Computed values

crystal	symmetry	functional	remark	total spin moment [μB/formula unit]
CrNiP	P-62m	optB88-vdW	-	2.6
Mg2CdS3	Fdd2	r²SCANh	-	0.00
Na7EuBe8SiO4(AsO4)7	I-4	DFT (r2SCAN)	the magnetic order is undecided	7.00
PtTl2Bi2	P4bm	r²SCAN+rVV10	-	0.00